Computed values

MgHfWO6 (space group P4_2nm) / r²SCAN / u_rms of Mg along c at 298 K: 0.065 angstrom / u_rms of Mg perpendicular to c at 298 K: 0.079 angstrom / u_rms of Hf along c at 298 K: 0.060 angstrom / u_rms of Hf perpendicular to c at 298 K: 0.074 angstrom / u_rms of W along c at 298 K: 0.054 angstrom / u_rms of W perpendicular to c at 298 K: 0.061 angstrom
B2SO6 (space group Ibam) / r²SCAN (remark: without LO-TO splitting) / highest-frequency Γ mode without LO–TO splitting: 1331 cm-1
Sr4CaO5 (space group I4/m), strontium vacancy (V_Sr) / r2SCAN with HSE06 band edges / number of unpaired spins in charge state -1: 1 / number of unpaired spins in charge state -2: 0.00
L12 FePd3, (311) surface, film thickness 3.5 Å / HSE03 / calculated band gap: 0.00 eV [experiment: bulk FePd3 (Pm-3m): band gap = 0 eV (a metal, no gap)]
La4NiPt3 (space group Pmm2) / r²SCAN / electric field gradient (EFG) V_zz at nickel nuclei: 2.35 ×10²¹ V/m² / asymmetry parameter η of the Ni EFG tensor: 0.67 / Ni NQCC (absolute value): 9.20 MHz / max. NQR freq. (Ni): 4.94 MHz
Al2Tl2TeSe3 (space group P3m1) / optPBE-vdW / min. optical phonon freq. at Γ (imag. as negative): 29.55 cm-1
Ru2IrNi2Al5 (space group P4mm) / PET-OMat-S (machine-learned potential) / C44: 112.1 GPa / ν_H: 0.271 / v_L (polycrystal): 6.204 km s⁻¹ / polycrystalline transverse sound velocity: 3.478 km s⁻¹ / θ_D^el: 490.0 K
La3NiIr2Zn3 (space group P-62m), (10-10) surface, terminated by half a layer of Zn, with Ir beneath / r²SCAN / work function φ: 3.40 eV
PbHgMnCl6 (space group P-31c) / r2SCAN+U+rVV10 / E(VB) − E(VB−1) in the spin channel of the valence-band maximum: 0.07 eV
Er(IO3)3·2H2O (space group P-1) / r2SCAN+rVV10 / bulk/shear modulus ratio: 1.85 / longitudinal speed of sound: 3.69 km s⁻¹ / shear wave velocity: 2.07 km s⁻¹ / v_m: 2.30 km s⁻¹ / Debye temperature: 298 K / minimal lattice thermal conductivity (k_min): 0.82 W/m·K
MgZr4(PO4)6 (space group Pc) / r2SCAN shifted to the HSE06 gap / direct absorption onset at α = 1 μm⁻¹: 6.39 eV / calculated excess of the optical onset over the energy gap: 0.02 eV / direct absorption onset at α = 10 μm⁻¹: 6.63 eV / absorption coefficient at 589 nm from direct transitions: 0.00 per μm / maximum theoretical PV efficiency for a 0.5-micrometer-thick absorber (direct absorption only): 0.0 %
ZrPtSn (space group F-43m) / r²SCAN / G-modulus: 70.5 GPa / elastic modulus: 182 GPa / negative ratio of transverse to axial strain: 0.29 / density ρ: 10.4 g cm⁻³ / bulk modulus of elasticity: 146 GPa / universal anisotropy index A^U: 0.07
Sr4Pt2Zn3 (space group C2/m) / r²SCAN / bare Drude plasma energy: 3.08 eV / smallest eigenvalue of the unscreened plasma frequency tensor: 2.36 eV / lowest plasmon energy: 8.30 eV / −ε′/ε″ (633 nm): 0.61 / solar absorptivity of the opaque material: 41 % / visible light transmittance of a 10 nm film: 41 %
Ti2Os (space group P-3m1) / SevenNet-l3i5 (machine-learned potential) / ΔE_f: -0.55 eV atom⁻¹
Fe5Ga (space group C2/m) / r²SCAN / volume: 12.0 Å³ per atom
Ca2Bi3 (space group Pnna) / r2SCAN+rVV10 / N(E_F) with SOC: 0.28 per eV per atom
Cu4TiTe4 (space group I-42m), electrons / r2SCAN + spin-orbit coupling (remark: The undoped crystal's own electrons and holes change the coefficient by 10 μV/K or more up to 10¹⁹ per cm³ at 900 K, and the second set's often at heavier doping and lower temperature too. Those values hang on the gap, and on giving electrons and holes the same relaxation time. r2SCAN usually makes a gap too narrow. HSE06 gives these bands a gap of 1.47 eV) / Seebeck coefficient at room temperature and a carrier concentration of 1e+18 cm⁻³: -584 μV/K / Seebeck coefficient at room temperature and a carrier concentration of 1e+19 cm⁻³: -386 μV/K / Seebeck coefficient at room temperature and a carrier concentration of 1e+20 cm⁻³: -197 μV/K / Seebeck coefficient at room temperature and a carrier concentration of 1e+21 cm⁻³: -67 μV/K
Tl2FePuO8 (space group P-1) / r2SCAN shifted to the HSE06 gap / calculated excess of the optical onset over the energy gap: 0.21 eV / direct absorption onset at α = 10 μm⁻¹: 2.73 eV / absorption coefficient at 589 nm from direct transitions: 4.0 per μm / maximum theoretical PV efficiency for a 0.5-micrometer-thick absorber (direct absorption only): 25.0 %
YCl (space group R-3m) / r2SCAN+rVV10 (remark: metallic, and in good metals electrons carry most of the heat) / Debye temperature: 221 K / minimal lattice thermal conductivity (k_min): 0.47 W/m·K
Y2O2Se (space group P-3m1) / r²SCAN / one-dimensional r.m.s. amplitude of vibration of yttrium atoms at 0 K: 0.035 angstrom / one-dimensional r.m.s. amplitude of vibration of oxygen atoms at 0 K: 0.054 angstrom / one-dimensional r.m.s. amplitude of vibration of selenium atoms at 0 K: 0.039 angstrom
InAsTe3 (space group P2_1/m) / r2SCAN + spin-orbit coupling (remark: The undoped crystal's own electrons and holes change the coefficient by 10 μV/K or more up to 10²⁰ per cm³ at 300 K, up to 10²¹ at 600 K and up to 10²¹ at 900 K, and the second set's often at heavier doping and lower temperature too. Those values, of which some even have their sign reversed, hang on the overlap, and on giving electrons and holes the same relaxation time. r2SCAN can close a real gap. HSE06 gives these bands a gap of 0.09 eV) / thermoelectric power of the undoped crystal at room temperature with density-of-states scattering: -83 μV/K / thermoelectric power of the undoped crystal at 600 K with density-of-states scattering: -52 μV/K / thermoelectric power of the undoped crystal at 900 K with density-of-states scattering: -49 μV/K
Cr2C (space group P-3m1) / r²SCAN / C11: 391 GPa / C12: 37.2 GPa / C13: 41.4 GPa / C33: 315 GPa / C44: 95.9 GPa / C14: -15.7 GPa
a-Si34Sc3.8O39.2N23 / HSE06 (remark: a learned potential made the glass) / calculated energy gap including band tails: 4.226 eV
tetragonal Ni3P(110)/cubic SiGe(110) / r2SCAN+rVV10 with HSE06 band edges (remark: this method failed a lab check: a barrier's change between two metals on one substrate) / n-type SBH: 0.75 eV / p-type SBH: 0.26 eV
K3NdSi2O7 (space group P6_3/mcm) / r²SCAN / density ρ: 3.33 g cm⁻³
BaErCuSe3 (space group Cmcm) / r2SCAN+rVV10 / average self-force constant of Ba: 67 N/m / average self-force constant of Er: 122 N/m / average self-force constant of Cu: 57 N/m / average self-force constant of Se: 105 N/m
Ca2MgZn9 (space group R-3m) / r²SCAN / density of electronic states at ε_F: 0.38 per eV per atom
Ba2CaFeO6 (space group Fm-3m) / r2SCAN+U / site-resolved magnetic moment (Fe): 2.57 μB / site-resolved magnetic moment (O): 0.17 μB
La4Sn2O (space group I4/mmm) / r²SCAN (remark: has imaginary modes) / phonon ω_min (imaginary modes negative): -49 cm-1 / max. phonon frequency: 420 cm-1
ZrTe2S (space group P2_1/m) / r2SCAN+D3(BJ)-ATM / ΔE_f: -1.02 eV atom⁻¹
La2CuO4 (space group Cmce), -1.5% biaxial strain in the (001) plane / r²SCAN / longest La–X distance (X = first-shell neighbor): 2.697 angstrom / strain component in the direction normal to (001): 1.868 %
Si4GeSn3 (space group Pmm2), +1.6% biaxial strain in the (010) plane, other dimensions held / MACE-MPA-0 (machine-learned potential) / min. optical phonon freq. at Γ (imag. as negative): 64.08 cm-1